r2SCAN predicts that the Fe4MnTi (110) surface (#216) has a γ_surf of 2.30 J/m^2. r2SCAN predicts that the neutral Cr self-interstitial (Cr_i) in CrCsF6Mn (#149) (27-atom cell) has a greatest distance moved by any host atom of 1.470 Å.